Calculated properties

r2SCAN run on TaV2Sb (Ama2) finished: resistivity–mean free path product along the worst axis = 40.0 ×10⁻¹⁶ Ω m²